DFT results

## La6MoO12 in No. 148
r2SCAN results
net magnetic moment: 0.00 μB per formula unit

## AgKMnTe2 in I-4m2
r2SCAN results
net magnetic moment: 0.00 μB per formula unit

## Cs2SrCdBr6 in No. 164
r2SCAN+rVV10 results
net magnetic moment: 0.00 μB per formula unit

## Ba5(O2)4(OH)2 in No. 5
r2SCAN results
net magnetic moment: 0.00 μB per formula unit